DFT results

Compound & Symmetry & Theory & Unit-cell volume (10 atoms) [Å³] \\
\hline
tetragonal tin(IV) dichloride difluoride & I4/mmm & rev-vdW-DF2 & 242.7 \\